| formula | space group | system | theory | remark | result |
|---|---|---|---|---|---|
| CaP3 | C2/m, no. 12 | - | r²SCAN | - | ΔE_f -0.75 eV per atom |
| CuF3 | C2/m, no. 12 | - | HSE06+D3(BJ) | - | calculated band gap E_g 3.65 eV |
| Co2NiCu3 | P3m1 | (11-20) surface, 7.4 Å film | SevenNet-0 (machine-learned potential) | - | surface energy σ 1.79 J/m2 |
| BaCaSn6 | P-6m2, no. 187 | - | r²SCAN | - | average Bader volume of Ba 27.0 Å³; average Bader volume of Ca 16.7 Å³; average Bader volume of Sn 32.7 Å³ |
| Cs2Ag2SeTe | P-6m2, no. 187 | lattice parameters set to Rb2Ag2SeTe values | GGA-PBEsol | - | lowest zone-center optical phonon frequency (negative if imaginary) 46.83 cm-1 |
| NaBaCrH6 | F-43m, no. 216 | - | r2SCAN shifted to the HSE06 gap | - | RI (long-wavelength limit) 1.80; ε_inf 3.23; 589 nm refractive index 1.84; Abbe value 30; absorption threshold for vertical transitions at α = 1 μm⁻¹ 5.14 eV; calculated offset of the absorption onset above the band gap 0.34 eV |
| HfTe3 | P2_1/m, no. 11 | - | r2SCAN+rVV10 | - | interlayer slip barrier per unit area 2.46 meV Å⁻²; energy barrier for interlayer sliding at the more resistant gap if two exist 2.46 meV Å⁻² |
| SrRuGe3 | I4mm, no. 107 | - | PET-OMat-S (machine-learned potential) | - | lowest zone-center optical phonon frequency (negative if imaginary) 92.43 cm-1 |
| Y2MgPt3Si4 | P-4m2 | - | r²SCAN | - | Y 4d orbital occupancy per atom 2.2; normalized first moment of the occupied Y 4d projected density of states about E_F -2.78 eV; Pt 5d orbital occupancy per atom 9.0; normalized first moment of the occupied Pt 5d projected density of states about E_F -4.54 eV; Si 3p orbital occupancy per atom 3.1; normalized first moment of the occupied Si 3p projected density of states about E_F -3.84 eV |
| Sr3Hg2 | P4/mbm, no. 127 | compare: mixture | BEEF-vdW | - | BEEF-vdW formation energy -0.373 eV per atom; BEEF-vdW ensemble standard deviation of the formation energy 0.225 eV per atom; ensemble error estimate for the energy with respect to the mixture of competing phases 12 meV per atom; ensemble probability of stability against decomposition into its competing phases 75 % |
| Ag4CaAs2 | R-3m, no. 166 | - | GGA-PBEsol | - | lowest zone-center optical phonon frequency (negative if imaginary) 58.88 cm-1 |
| MgIn2GeN4 | I-42m, no. 121 | - | PET-MAD-S 1.6 (machine-learned potential) | without LO-TO splitting | highest optical phonon frequency at Γ 685 cm-1 |
| Ti4CoGe | P4/mcc, no. 124 | - | r²SCAN | - | theoretical density 5.73 g/cm3 |
| Na2CeSbSe4 | P2/m, no. 10 | - | r2SCAN+rVV10 | - | ΔE_hull 17 meV per atom; atomisation energy per atom 3.86 eV per atom; theoretical density 4.90 g/cm3 |
| RhCuZn2Sb2 | I-42d, no. 122 | - | r2SCAN+rVV10 | - | ΔE_f -0.21 eV per atom |
| NbTe2 | Pa-3, no. 205 | - | PBEsol+DMFT | - | largest long-lived d-shell local moment in the paramagnetic state 1.277 μB; instantaneous d-shell moment (maximum over sites) 2.099 μB; effective mass enhancement 2.372 |
| LaCo2In2B | P4/mmm, no. 123 | - | HSE06 | doubtful | mean atomic volume 17.8 Å^3/atom |
| MnFe2Te3 | P21/m | - | r2SCAN+rVV10 | - | Mn-projected spin moment magnitude from a calculation with spin-orbit coupling 3.95 μB |
| antimonene on ZnPS3 | - | - | r2SCAN+rVV10 with HSE06 band edges | - | CBO (antimonene relative to ZnPS3) -0.0296 eV |
| Ta2PdAl3 | P6_3/mmc, no. 194 | - | r²SCAN | - | plasma frequency 2.96 eV; RMS Fermi velocity 4.23 ×10⁵ m/s; product of resistivity and mean free path 25.5 ×10⁻¹⁶ Ω m²; plasma frequency along the direction where it is lowest 2.39 eV; maximum plasma frequency 3.86 eV; best-axis ρλ 15.9 ×10⁻¹⁶ Ω m² |
| Th2Cd3Pb3 | Pmmm, no. 47 | - | r²SCAN | - | ⟨q_Bader⟩(Th) 1.48 e; ⟨q_Bader⟩(Cd) -0.34 e; ⟨q_Bader⟩(Pb) -0.65 e |
| Ca2ZnRhO6 | C2/m, no. 12 | - | r²SCAN | - | bulk modulus B_0 149 GPa |
| ScZrSe2 | Imm2, no. 44 | - | r²SCAN | - | net magnetization 0.11 T; degree of spin polarisation at the Fermi energy 13 % |
| Fe3CoNi2Ge2 | Fmmm | - | GGA-PBEsol | - | calculated band gap E_g 0.00 eV |
| Ca2Ag5 | Ibam, no. 72 | - | revTPSS | - | mean atomic volume 21.1 Å^3/atom |
| C12H12N2O4 | P-1, no. 2 | - | r2SCAN+rVV10 | - | electron effective mass m_n* (density of states) 6.8 m₀; effective density of states at the conduction band edge at 300 K 4.4e+20 cm^-3; energy separation to the next conduction band 0.06 eV; valence-band hole effective mass 28 m₀; hole density-of-states effective mass 15 m₀; 300 K effective density of valence-band states N_V 1.4e+21 cm^-3 |
| In8SbAs7 | F-43m, no. 216 | - | r2SCAN+rVV10 | - | elastic shear modulus 27.2 GPa; Young's modulus 70.5 GPa; Poisson ratio (ν) 0.30; theoretical density 5.62 g/cm3; bulk modulus (K) 57.6 GPa; elastic anisotropy (universal index) 0.68 |
| BaY2ZnO5 | Pnma, no. 62 | - | r²SCAN | - | zz component of the Ba electric-field-gradient tensor in its principal axis system 11.4 ×10²¹ V/m²; Ba quadrupolar asymmetry parameter η_Q 0.05; modulus of the barium nuclear quadrupole coupling e²Qq/h 64.8 MHz; highest ν_NQR(Ba) 32.4 MHz; zz component of the Zn electric-field-gradient tensor in its principal axis system 4.58 ×10²¹ V/m²; Zn quadrupolar asymmetry parameter η_Q 0.12 |
| Bi2NiO6 | P4_2/mnm, no. 136 | at a temperature of 600 K | r2SCAN+U | - | lattice thermal conductivity along the a axis 4.9 W/(m K); b-direction phonon thermal conductivity k_ph 4.9 W/(m K); lattice thermal conductivity along the c axis 5.1 W/(m K) |
| NbSeCl3 | P2/c, no. 13 | conduction electrons | r2SCAN with spin–orbit coupling | The undoped crystal's own electrons and holes change the coefficient by 10 μV/K or more up to 10¹⁹ per cm³ at 900 K, and the second set's often at heavier doping and lower temperature too. Those values hang on the gap, and on giving electrons and holes the same relaxation time. r2SCAN usually makes a gap too narrow. HSE06 gives these bands a gap of 1.81 eV | maximum PF/τ at 300 K 6.8 ×10¹⁰ W/(m K² s); maximum PF/τ at 600 K 10 ×10¹⁰ W/(m K² s); maximum PF/τ at 900 K 11 ×10¹⁰ W/(m K² s) |
| ThIrAl | P-62m | - | r²SCAN | - | free-carrier plasma energy without interband screening 3.19 eV; smallest principal value of unscreened ħω_p 2.72 eV; lowest bulk plasmon energy 15.51 eV; fraction of incident sunlight absorbed by an opaque specimen 44 %; daylight transmittance of a 10 nm film 25 %; hyperbolic window width 0.00 eV |
| AgCo2Br6 | C2/c | - | r2SCAN+U+rVV10 | - | ΔE_f -0.49 eV per atom |